At the r2SCAN+rVV10 level, the (100) surface plane of filled skutterudite BaIr₄As₁₂ shows a surface energy of 0.85 J/m2.

At the r2SCAN level, the (0001) surface of KNa3Li4(O2)4 (space group P-3m1) shows a surface energy of 0.82 J/m2.

According to r2SCAN, the (101̄) surface plane of Sr₂YOsO₆ (space group P2₁/c) (top layer O, then O and O) has a surface energy of 1.45 J/m2.

At the PBEsol level, the (11-20) surface of rhombohedral BaCeO3 (space group R-3c) (6.2 Å film) shows a surface energy of 0.79 J/m2.

At the r2SCAN level, the (100) surface plane of L12 Ni₃Pd (space group Pm3̄m) shows a surface energy of 2.21 J/m2.

At the r2SCAN level, the (0001) surface plane of α-MnAs (space group P6₃/mmc) (top layer a half-occupied layer of Mn, then As) shows a surface energy of 1.26 J/m2.

At the r2SCAN level, the (011) surface plane of Cu₂O₃ (space group Fdd2) (remark: may be polar) shows a surface energy of 0.91 J/m2.

At the r2SCAN+rVV10 level, the (202̄1) surface plane of SrCaAu₂As₂ (space group P6̄2m) shows a surface energy of 0.87 J/m2.